Computed values

SnTa2S2Se4 [P3m1] by rev-vdW-DF2 => unit cell volume (9 atoms) 207.0 Å³
Mg2PtIn [P63/mmc] by r²SCAN => volume of the conventional unit cell 156.6 Å³, number of atoms in the cell 8
ordered In₀.₄Al₀.₆P₀.₄As₀.₆ [R3m] by GGA-PBE => cell volume (hexagonal axes) 739.3 Å³, number of atoms in the cell 30, volume per atom 24.64 Å³
Na₄O₈SSe [F222] by PET-OMat-S (machine-learned potential) => volume of the unit cell 778.7 Å³, number of formula units Z 4
Fe₃IrNiPt [P4mm] by SevenNet-l3i5 (machine-learned potential) (remark: not the ground state) => cell volume 79.57 Å³, number of atoms in the cell 6
AlCoIrNi [Pmmm] by HISS (remark: doubtful: it relaxed to a cell whose proportions differ from the given one's by over 8%) => unit cell volume (4 atoms) 51.38 Å³
CrF₆MgTl [Ima2] by r2SCAN+U => unit cell volume 540.0 Å³, number of formula units Z 4
AsCoTe [Pmn2₁] by r²SCAN => cell volume (Z = 2) 110.6 Å³, volume per atom 18.43 Å³
YMgAu2 [P4/mmm] by r²SCAN => volume of the conventional unit cell (Z = 1) 81.56 Å³
antifluorite sodium selenide by GGA-PBEsol => volume of the conventional unit cell 311.8 Å³, number of atoms in the cell 12
Mg2Cd2Te3S [Cm] by GGA-PBEsol => conventional cell volume 492.1 Å³, number of formula units Z 2
LiF (lithium fluoride) [P6₃/mmc] by r²SCAN => unit cell volume 37.24 Å³, number of formula units Z 2
Li4CrPo3O12 [P2] by r²SCAN => unit cell volume 236.4 Å³, number of atoms in the cell 20
Ca₂H₃O₆Sb [Pmn2₁] by r²SCAN => unit cell volume 256.8 Å³, number of formula units Z 2
Cu3Ag2Zn [Cmmm] by r²SCAN => conventional cell volume 332.0 Å³, number of formula units Z 4
N₃Sc₂Ti [P3̄m1] by PET-OMat-S (machine-learned potential) => cell volume (6 atoms) 64.60 Å³